{"compound": "TeBr", "space_group": "P-1", "system": "with the lattice vectors of TeI", "method": "rev-vdW-DF2", "remark": "doubtful: it relaxed to a cell whose proportions differ from the given one's by over 8%", "theoretical band gap Eg [eV]": 0.71}
{"compound": "ordered Mg₀.₂Zn₀.₈O", "space_group": "P3m1", "method": "DFT (r2SCAN)", "minimum magnesium–oxygen bond distance d_min [angstrom]": 1.96, "minimum zinc–oxygen bond distance d_min [angstrom]": 1.97}
{"compound": "ZrNbNiP", "space_group": "P2₁/m", "method": "DFT (r2SCAN)", "bulk modulus B0 [GPa]": 191}
{"compound": "enargite-type Cu₃PS₄", "system": "biaxial ε∥ = -0.8%, (001) plane", "method": "DFT-PBEsol", "theoretical band gap Eg [eV]": 1.05}
{"compound": "PrZn2", "space_group": "Imma", "method": "DFT (r2SCAN)", "maximum phonon frequency [cm^-1]": 182, "phonon band center [cm^-1]": 113, "first-moment Debye temperature [K]": 216, "largest phonon band gap [cm^-1]": 0, "zero-point energy [meV per atom]": 20.9, "constant-volume specific heat (Cv, 298 K) [kJ/(kg K)]": 0.268}
{"compound": "Ag₂SnSe₂", "space_group": "R-3m", "method": "DFT (r2SCAN)", "bulk modulus B0 [GPa]": 61}
{"compound": "InBr2Cl", "space_group": "Cm", "method": "r²SCAN+rVV10", "me* [mₑ]": 0.45}
{"compound": "NH₄LiBeF₄", "space_group": "Pna2₁", "system": "electron transport", "method": "HSE06+SOC", "maximum S²σ/τ at room temperature [×10¹⁰ W/(m K² s)]": 3.4, "maximum S²σ/τ at 600 K [×10¹⁰ W/(m K² s)]": 9.4, "maximum S²σ/τ at 900 K [×10¹⁰ W/(m K² s)]": 18}
{"compound": "Fr2NaEuI6", "space_group": "Fm-3m", "method": "r²SCAN+rVV10", "Eu-5d N(EF) per eV per Eu atom": 0.011, "Eu-4f N(EF) per eV per Eu atom": 1.52, "I-5p N(EF) per eV per I atom": 0.74}
{"compound": "Zr10CrSb4As", "space_group": "I422", "method": "DFT (r2SCAN)", "unsigned on-site spin magnetic moment (Cr, w/ SOC) [μ_B]": 2.83}
{"compound": "TeSO₄", "space_group": "Ima2", "system": "oxygen vacancy defect (VO), multiplicity 8, Wyckoff letter c, fractional position 0.07, 0.64, 0.5", "method": "r²SCAN with HSE06 band edges", "remark": "By its imaginary polar vibration the perfect crystal would distort at 0 K, and these numbers are for the undistorted form", "E(+2/+1) - E_VBM [eV]": 1.62, "E_CBM - E(+2/+1) [eV]": 2.73, "E(+1/0) - E_VBM [eV]": 1.91, "E_CBM - E(+1/0) [eV]": 2.45, "E(0/-1) - E_VBM [eV]": 2.74, "E_CBM - E(0/-1) [eV]": 1.62}
{"compound": "Y₂ZnSe₄", "space_group": "Fd-3m", "system": "electron self-trapping", "method": "r²SCAN+rVV10", "remark": "no self-trapped carrier was found", "self-trapping energy EST [eV]": 0.00}
{"compound": "BiOF", "space_group": "Pnma", "system": "absolute temperature 300 K", "method": "r²SCAN+rVV10", "phonon frequency at which cumulative κ_lat reaches 50% of the total [cm^-1]": 56, "phonon frequency at which cumulative κ_lat reaches 90% of the total [cm^-1]": 335}
{"compound": "Hf₆CO", "space_group": "P-31c", "method": "DFT (r2SCAN)", "mean Hf Bader volume [Å³]": 19.6, "mean C Bader volume [Å³]": 13.5, "mean O Bader volume [Å³]": 10.3}
{"compound": "AgHg₂GaS₄", "space_group": "I-42m", "system": "gallium vacancy defect (VGa), optimal growth conditions for forming the defect", "method": "r²SCAN with HSE06 band edges", "remark": "further charges may be stable", "E_form at the VBM (q = +3) [eV]": -0.11, "E_form at the VBM (q = +2) [eV]": 0.58, "E_form at the VBM (q = +1) [eV]": 1.05, "E_form at the VBM (q = 0) [eV]": 1.95, "E_form at the VBM (q = -1) [eV]": 2.68, "E_form at the VBM (q = -2) [eV]": 3.82}
{"compound": "C13H20Br2O5", "space_group": "P1", "method": "r²SCAN+rVV10 shifted to the HSE06 gap", "principal index of refraction at λ = 589 nm with vibration direction 22° from c": 1.59, "principal refractive index at 589 nm (18° from a)": 1.64, "refractive index for 589 nm light polarised at an angle of 39° to the b-axis": 1.68}